Calculated properties

r²SCAN+rVV10 predicts that cubic MgSe(100) deposited on tetragonal PdSe(001) has a work of separation of 0.89 J/m², a shortest distance across of 2.51 Å and an interface dipole of -0.64 eV.
r2SCAN gives CaLa2Ru (space group P2_1/m, monoclinic) an electrons per atom (filled shells, La 5d) of 2.2, a band centre from the Fermi level (filled shells, La 5d) of -1.61 eV, an electrons per atom (filled shells, La 4f) of 0.2, a band centre from the Fermi level (filled shells, La 4f) of -1.61 eV, an electrons per atom (filled shells, Ru 4d) of 7.4 and a band centre from the Fermi level (filled shells, Ru 4d) of -2.02 eV.